Simulation summary

We ran r2SCAN meta-GGA on BaAg2In10 in Fmmm and found that its unscreened plasma energy of free electrons is 4.93 eV, its least unscreened plasma energy over polarisations is 4.44 eV, its lowest plasmon is 10.50 eV, its plasmonic quality −ε1/ε2 at 633 nm is 1.0, its sunlight absorbed by an opaque piece is 21 % and its daylight through a 10 nm film is 15 %. We ran r2SCAN + spin-orbit coupling on free holes in krieselite (Al₂GeO₄F₂) and found that its Seebeck coefficient at 900 K (doping 1e+18 per cm³) is 768 μV/K, its Seebeck coefficient at 900 K (doping 1e+19 per cm³) is 569 μV/K, its Seebeck coefficient at 900 K (doping 1e+20 per cm³) is 372 μV/K and its Seebeck coefficient at 900 K (doping 1e+21 per cm³) is 182 μV/K. When MoS₂/ZrSSe bilayer is calculated with r2SCAN+rVV10 with HSE06 band edges, the electron barrier from the lower sheet into the upper is 0.773 eV. When the N vacancy in GaAl₂N₃ in No. 9 (Wyckoff position 4a (0.37, 0.41, 0.12)) is calculated with r2SCAN with HSE06 band edges, the zero phonon line (hole capture at charge 0) is 3.60 eV, the relaxation energy (hole capture at charge 0) is 0.72 eV, the mean phonon energy (hole capture at charge 0) is 62 meV, the lower bound on the Huang Rhys factor (hole capture at charge 0) is 11.6, the classical barrier to nonradiative capture (hole capture at charge 0) is 2.87 eV and the emission peak if radiative (hole capture at charge 0) is 2.88 eV. We ran rigid-ion Morse (force field) on ZrSnO₄ in No. 65 (external pressure of 2 GPa) and found that its lowest optical phonon at the zone centre (negative if imaginary) is 150.8 cm⁻¹. We ran r2SCAN meta-GGA on NiRu₄Ga₅ in No. 123 and found that its bulk modulus is 215 GPa. We ran r2SCAN+rVV10 on alpha-vanadium pentoxide (calculated at 600 K) and found that its median speed (heat carriers along the worst direction) is 2.1 km/s and its median lifetime (heat carriers along the worst direction) is 1.0 ps. When BaAuScTe₃ in No. 62 is calculated with r2SCAN+rVV10, the distance to the next valence band is 0.10 eV.